Calculated properties

CsLuTi2O6 in Amm2, at 1.5 GPa | DFT-r2SCAN | calculated smallest direct gap 3.331 eV